Formula  Symmetry  Theory  Result
K$_{4}$Li$_{3}$Be$_{3}$(BF$_{4}$)F$_{12}$  R3c, No. 161  DFT-PBEsol  unit cell volume (hexagonal axes) 2480 Å³; number of atoms in the cell 162
ScAg2  I4/mmm  PET-OMat-S (machine-learned potential)  unit cell volume (Z = 2) 113.9 Å³
β-Bi$_{2}$Mo$_{2}$O$_{9}$  -  revPBE  volume of the unit cell 1701 Å³; number of formula units Z 8
RbHfON  Pbca, No. 61  DFT (r2SCAN)  cell volume V (Z = 16) 1290 Å³
Zn$_{2}$O  R$\bar{3}$m, No. 166  DFT (r2SCAN)  cell volume V (hexagonal axes) 115.8 Å³; number of formula units Z 3; volume per atom 12.87 Å³
MgZnGeSiAs4  I-4  WC  unit-cell volume 376.5 Å³; number of atoms in the cell 16
Cs$_{2}$CuF$_{6}$  I4/mmm, No. 139  DFT (r2SCAN)  cell volume (18 atoms) 355.9 Å³; volume per atom 19.77 Å³
thallium bismuth disulfide  R$\bar{3}$m, No. 166  RPBE  unit-cell volume (hexagonal axes, 12 atoms) 350.9 Å³
NiRhAgCu$_{3}$  I4/mmm, No. 139  DFT-PBEsol  cell volume (24 atoms) 300.3 Å³; volume per atom 12.51 Å³
Ti3ZnIn2  P4/mmm  SG4  unit cell volume 103.8 Å³; number of formula units Z 1
Sc$_{4}$SbS$_{2}$  Cmcm, No. 63  DFT (r2SCAN)  cell volume V 571.5 Å³; number of atoms in the cell 28
MoPd$_{2}$Ir  Cmcm, No. 63  PET-OMAD-S (machine-learned potential)  volume of the conventional unit cell 231.5 Å³; number of atoms in the cell 16
Ca$_{2}$TaTe$_{4}$  Immm, No. 71  DFT (r2SCAN)  unit cell volume 432.0 Å³; number of atoms in the cell 14
SrAg4Zn  P-6m2  hybrid DFT (HSE06)  conventional cell volume (Z = 1) 130.9 Å³
GaIn$_{3}$As$_{4}$  P$\bar{3}$m1, No. 164  hybrid DFT (HSE06)  cell volume (8 atoms) 177.0 Å³
Sc$_{4}$Zr$_{2}$In$_{2}$ON  I4/mmm, No. 139  r2SCAN+rVV10  volume of the conventional unit cell (20 atoms) 352.1 Å³; volume per atom 17.60 Å³